Within DFT-HSE06, BaInGa3 (I-4m2) is found to have a lowest zone-centre optic mode frequency (negative when imaginary) of 30.27 cm-1.